DFT results

monoclinic Ce$_5$PaN$_6$ in C2/m, No. 12; DFT-r2SCAN; minimum protactinium–nitrogen bond distance d$_{min}$: 2.38 Å; minimum cerium–nitrogen bond distance d$_{min}$: 2.54 Å
MgFeIr4Ga2 in P4/mmm, (001) surface, ending in half a plane of MgGa over 2 Ir; DFT-r2SCAN; work function φ: 3.8 eV
rhombohedral YbAgO$_2$ in R$\bar{3}$m, No. 166, 300 K; DFT-r2SCAN; phononic part of the thermal conductivity: 14 W/(m·K); isotopically pure lattice thermal conductivity: 15 W/(m·K); phonon thermal conductivity κ$_{ph}$ in grains of size 100 nm: 8.2 W/(m·K); lattice contribution to the thermal diffusivity: 6.6 mm²/s; C$_V$ per unit volume: 2.20 MJ/(m³ K); anharmonic linewidth/frequency (heat-capacity-weighted, %): 2.1
a-IGZO (Ga:In:Zn = 68:25:7); r²SCAN+rVV10 (remark: a learned potential made the glass); mass density (ρ): 5.631 g/cc; E-modulus: 105.813 GPa; average cation coordination number: 4.739; average bond length d$_{avg}$: 1.964 Å; formation energy E$_f$: -1.922 eV atom⁻¹
monoclinic Sr$_3$Cu$_2$Au$_4$ in C2/m, No. 12; DFT-r2SCAN; interband part of Im ε(ω) at a photon energy of 0.5 eV: 40; interband part of Im ε(ω) at a photon energy of 0.75 eV: 15; interband part of Im ε(ω) at a photon energy of 1 eV: 6.7; interband part of Im ε(ω) at a photon energy of 1.25 eV: 6.8; interband part of Im ε(ω) at a photon energy of 1.5 eV: 13; interband part of Im ε(ω) at a photon energy of 2 eV: 9.7
orthorhombic Ba$_3$PtS$_2$ in Immm, No. 71; r²SCAN+rVV10; root-mean-square displacement of sulfur atoms along a at 298 K: 0.108 Å; root mean square displacement (RMSD) of S along the crystallographic b axis at 298 K: 0.106 Å; u$_{rms}$,∥c(S, 298 K): 0.108 Å
Zr4Rh7Ge6 in Im-3m; DFT-r2SCAN; superconducting transition temperature for μ* = 0.10: 0.28 K; superconducting transition temperature for μ* = 0.16: 0.00 K
tetragonal KCdSb in P4/nmm, No. 129; r²SCAN+rVV10; minimum cadmium–antimony bond distance d$_{min}$: 2.96 Å; minimum potassium–antimony bond distance d$_{min}$: 3.55 Å
tetragonal Sc$_5$Pd$_4$Au in P4/mmm, No. 123; DFT-r2SCAN; width of the hyperbolic region: 0.00 eV; mean ε2 over 800–2500 nm (interband only, no Drude term): 11
Ca3WO6 in R-3, at 300 K; DFT-r2SCAN; cubic anharmonic force as a percentage of the harmonic force at classical thermal displacements: 16; percent of heat-carrying phonon scattering due to four-phonon processes: 3; 100 × κ$_C$/(κ$_P$ + κ$_C$): 7
monoclinic Ti$_3$VMo$_2$Ru$_2$N$_4$ in C2, No. 5; DFT-PBEsol (remark: doubtful: it relaxed to a cell whose proportions differ from the given one's by over 8%); cell volume per atom: 11 Å^3/atom
rhombohedral TmAu$_3$Al$_7$ in R$\bar{3}$c, No. 167; DFT-r2SCAN; unscreened free-carrier plasma energy ħω_p: 3.60 eV; smallest eigenvalue of the unscreened plasma frequency tensor: 2.40 eV; ħω of the lowest plasmon: 15.71 eV; solar energy absorption of an opaque layer: 43 %; luminous transmittance of a 10 nm thick film: 14 %; width of the hyperbolic region: 0.00 eV
cubic Fr$_2$TlGaCl$_6$ in Fm$\bar{3}$m, No. 225; DFT-r2SCAN; E$_{form}$: -1.7 eV atom⁻¹
orthorhombic Mg$_{14}$CdZnO$_{16}$ in Pmmm, No. 47, 300 K; DFT-r2SCAN; median mean free path (MFP) of heat-conducting phonons: 220 nm; median phonon group velocity (heat-carrying modes): 5.3 km s⁻¹; median lifetime of heat-carrying phonons: 47 ps
AgZnGe in F-43m; DFT-r2SCAN (remark: without LO-TO splitting); highest phonon wavenumber at q = 0 (without LO–TO splitting): 168 cm⁻¹
Ag9Ga2Sn in P4/mmm; DFT-r2SCAN (remark: metallic, and in good metals electrons carry most of the heat); B/G ratio: 4.12; P-wave velocity V$_P$: 3.59 km s⁻¹; transverse sound velocity: 1.53 km s⁻¹; average sound speed v$_{avg}$: 1.73 km s⁻¹; characteristic Debye temperature Θ: 199 K; minimum lattice thermal conductivity: 0.55 W/(m·K)